Simulation summary

Ir5Ga2Si in Pbam, 193Ir Mössbauer spectrum by r²SCAN → mean isomer shift δ with respect to metallic iridium -0.92 mm/s